Calculated properties

NiIrMo₂ (P4/mmm) was studied in PBEsol, where its min. optical phonon freq. at Γ (imag. as negative) equals 148.3 cm⁻¹, its linear CTE α_avg (300 K) equals 7.023 ×10⁻⁶ K⁻¹, its mode-averaged Grüneisen parameter at T = 300 K equals 2.184, its C_p at 300 K equals 96.96 J/(mol K) and its entropy S at T = 298.15 K equals 124.96 J/(mol K).

Within PBEsol+DMFT, CaScTiPt2 (I-4m2) is found to have a Sommerfeld parameter γ of 13.135 mJ/(mol K²).

Within r2SCAN, Zr3Rh2PdIn2Al (Amm2) is found to have a convex hull distance ΔE_hull of 3 meV atom⁻¹, a cohesion energy of 5.29 eV atom⁻¹, a DOS(E_F) of 0.47 per eV per atom, a bare electronic specific heat coefficient γ of 9.99 mJ/(mol K²) and a ρ_calc of 8.40 g cm⁻³.

ZrTiF6 (R-3m) was studied in r²SCAN+U, where its phonon contribution to the entropy (T = 50 K) equals 24.0 J/(mol K), its phonon contribution to the entropy (T = 100 K) equals 71.2 J/(mol K), its phonon contribution to the entropy (T = 200 K) equals 155.2 J/(mol K), its phonon contribution to the entropy (T = 298 K) equals 219.2 J/(mol K), its phonon contribution to the entropy (T = 600 K) equals 346.4 J/(mol K) and its phonon contribution to the entropy (T = 1000 K) equals 445.6 J/(mol K).

HgCu₂GeTeSe₃ (Cm) was studied in r²SCAN+rVV10, where its Cv (T = 50 K) equals 83.2 J/(mol K), its Cv (T = 100 K) equals 144.0 J/(mol K), its Cv (T = 200 K) equals 181.6 J/(mol K), its Cv (T = 298 K) equals 191.2 J/(mol K), its Cv (T = 600 K) equals 197.6 J/(mol K) and its Cv (T = 1000 K) equals 198.4 J/(mol K).

Hf₄Zn₄Cd₂Ba₇O₂₁ (I4̄m2) was studied in r²SCAN, harmonic, at constant volume, where its harmonic heat capacity at 298 K by r2SCAN equals 794 J/(mol K).

MoTiN₂ (P6₃/mmc) was studied in r²SCAN, harmonic, where its ratio of upper to lower edge energy of the lowest-energy phonon gap with the r2SCAN meta-GGA (taken as 1 if gapless) equals 1.21, its r2SCAN ZPE equals 59.6 meV atom⁻¹ and its vibrational entropy S_vib at 298 K (r2SCAN) equals 83.2 J/(mol K).

Eu₂SiO₃Cl₂ (I4/m) was studied in r2SCAN, where its phonon contribution to the entropy (T = 50 K) equals 29.6 J/(mol K), its phonon contribution to the entropy (T = 100 K) equals 80.8 J/(mol K), its phonon contribution to the entropy (T = 200 K) equals 164.0 J/(mol K), its phonon contribution to the entropy (T = 298 K) equals 224.0 J/(mol K), its phonon contribution to the entropy (T = 600 K) equals 345.6 J/(mol K) and its phonon contribution to the entropy (T = 1000 K) equals 442.4 J/(mol K).